## Fe$_2$Na$_3$SbO$_6$ (space group C2/m, #12)
r2SCAN+U results
cell volume V: 273.4 Å³
number of formula units Z: 2